First-principles data

In experiments on CNNa (Fm-3m), the refractive index is 1.452 (at 589 nm, 298 K). At the G0W0+BSE level, orthorhombic CNNa (Pnma) shows a binding energy of the lowest direct exciton of 4.351 eV, an energy of the lowest bright exciton of 6.268 eV and a refractive index at 589 nm with excitons of 1.331.

According to HSE06+BSE, BaV2O6 (C2/m) has a binding energy of the lowest direct exciton of 1.989 eV and an energy of the lowest bright exciton of 3.297 eV.